First-principles data

In2 Na2 S3 Se1 [C2, monoclinic]
functional: r2SCAN+rVV10
bulk-to-shear modulus ratio: 3.55
longitudinal acoustic velocity: 3.30 km s⁻¹
v_t: 1.49 km s⁻¹
mean sound velocity v_m: 1.68 km s⁻¹
characteristic Debye temperature Θ: 168 K
minimum lattice thermal conductivity: 0.39 W m⁻¹ K⁻¹

Cl6 Na1 Sr1 Tl1 [P-31c, trigonal]
functional: r2SCAN+rVV10
energy above the convex hull: 39 meV atom⁻¹
E_coh per atom: 3.31 eV atom⁻¹
crystallographic density D_x: 3.48 g cm⁻³
ΔH_f (incl. SOC): -1.823 eV atom⁻¹

La2 Mn4 O11 Sr2 [I4/mmm, tetragonal]
functional: r2SCAN+U
electronic DOS at the Fermi energy: 0.068 per eV per atom

Hf3FeCo8 [R3m]
functional: r2SCAN
bulk modulus B: 185 GPa

Bi1 Cd1 F1 Sr1 [P4/nmm, tetragonal], +2% uniaxial deformation along [110]
functional: PET-OMat-S (machine-learned potential)
lowest optical phonon frequency at Γ (imaginary shown as negative): 40.97 cm^-1

Ga7 Se10(10-10) surface [R32, rhombohedral], slab: large
functional: r2SCAN+rVV10
H2O adsorption energy E_ads from the exchange-correlation functional used in this trial: -1.43 eV

Ba1 Ca2 Sr9 [P4/mmm, tetragonal]
functional: r2SCAN
minimum Sr–Ca interatomic distance: 4.21 Å
minimum Sr–Sr interatomic distance: 4.21 Å
minimum Ba–Sr interatomic distance: 4.28 Å

ilmenite-type MnNiO3 [R-3, rhombohedral], -3% (0001) biaxial strain
functional: PET-OMat-S (machine-learned potential)
strain energy per atom: 20.06 meV atom⁻¹
average in-plane stress (tensile positive): -11.16 GPa

Nb2 V1 W3 [P4/mmm, tetragonal]
functional: HSE06
remark: without LO-TO splitting
ω_max(Γ): 314 cm^-1

Ag1 La2 O6 Pt1 [C2/m, monoclinic]
functional: r2SCAN
average volume of silver atoms by Bader partitioning: 15.3 Å^3
average volume of lanthanum atoms by Bader partitioning: 18.7 Å^3
average volume of platinum atoms by Bader partitioning: 12.4 Å^3
average volume of oxygen atoms by Bader partitioning: 12.2 Å^3

ZrV3C4 [Pm-3m]
functional: PBEsol
remark: without LO-TO splitting
ω_max(Γ): 804 cm^-1

S2 Ta1 [R-3m, rhombohedral], +2.4% uniaxial deformation along [11-20]
functional: r2SCAN+D3(BJ)
density of states N(E) averaged over approximately E_F ± 0.2 eV: 0.527 states/eV per atom
strain energy per atom: 5.129 meV atom⁻¹
uniaxial stress (tension positive): 3.525 GPa